* thorium nitride iodide (ThNI), two-dimensional (2D) nanosheet: MACE-MPA-0 (machine-learned potential) mean in-plane Young's modulus of the sheet 123.7 N/m